monoclinic Co3LiCs2F12 [C2/m, No. 12] was studied in PBE+U (remark: another spin order may be lower), where its total magnetic moment equals 4.00 μB per formula unit. trigonal TaTi2C2N [P-3m1, No. 164] was studied in r2SCAN, where its magnetic moment equals 0.00 μB/formula unit. Within r2SCAN+rVV10, Ba2SnO2S2 [I4/mmm] is found to have a magnetic moment of 0.00 μB per formula unit. Within r2SCAN, tetragonal Mg3La2N4 [I4/mmm, No. 139] is found to have a net magnetic moment of 0.00 μB per formula unit. Within r2SCAN, cubic IrNaCs2F6 [Fm-3m, No. 225] is found to have a net moment per formula unit of 0.00 μB. neodymium aluminum garnet (Al5Nd3O12) was studied in r2SCAN (remark: 4f moments left out), where its magnetic moment equals 0.00 μB per formula unit. Within LDA, TaFe4Hg [F-43m] (remark: another spin order may be lower) is found to have a total spin moment of 5.44 μB per formula unit. Within r2SCAN, hexagonal Ni6GeAsP [P-62c, No. 190] is found to have a net moment per formula unit of 0.00 μB. Ba3CaNb2O9 [P-3m1] was studied in r2SCAN+rVV10, where its net moment per formula unit equals 0.00 μB. Within r2SCAN+U, rhombohedral FeLa2LiO6 [R-3, No. 148] is found to have a magnetic moment per formula unit of 0.00 μB. orthorhombic BiFeCl [Pmn2_1, No. 31] was studied in r2SCAN (remark: another spin order may be lower), where its magnetic moment equals 3.11 μB per formula unit. Within r2SCAN, trigonal Ag5Cr2O6 [P-31m, No. 162] (remark: another spin order may be lower) is found to have a magnetic moment of 4.99 μB per formula unit. trigonal AmCrTeO6 [P-31c, No. 163] was studied in r2SCAN+U, where its magnetic moment per formula unit equals 0.00 μB. Within r2SCAN+rVV10, tetragonal Ga3AuCe [I4mm, No. 107] (remark: the magnetic order is undecided) is found to have a total magnetic moment of 0.00 μB/formula unit. Within HSE06, monoclinic BiCa2F [P2_1/c, No. 14] is found to have a total magnetic moment of 0.00 μB per formula unit. Within r2SCAN, euclase (BeAlSiO5H) is found to have a magnetic moment per formula unit of 0.00 μB. Within r2SCAN+U, cubic Fe8Sr7BaO24 [Pm-3m, No. 221] is found to have a total magnetic moment of 32.01 μB/formula unit. rhombohedral Al8C3N4 [R-3m, No. 166] was studied in r2SCAN, where its magnetic moment equals 0.00 μB/formula unit. Within r2SCAN, orthorhombic Al2MnSc8 [Immm, No. 71] is found to have a total magnetic moment of 1.97 μB/formula unit. cubic PtIrLu2 [Fm-3m, No. 225] was studied in r2SCAN, where its M_tot per f.u. equals 0.00 μ_B. cubic Al2AcPrO6 [Fm-3m, No. 225] was studied in r2SCAN (remark: 4f moments left out), where its total spin moment equals 0.00 μB/formula unit. Within r2SCAN, SrFe2In3 [Cmcm] is found to have a M_tot per f.u. of 0.00 μ_B. Within PBEsol+SOC, cubic Pu4SeS3 [Pm-3m, No. 221] (remark: another spin order may be lower) is found to have a magnetic moment per formula unit of 19.66 μB. monoclinic VLa2NaO6 [C2/m, No. 12] was studied in r2SCAN, where its magnetic moment equals 0.00 μB per formula unit.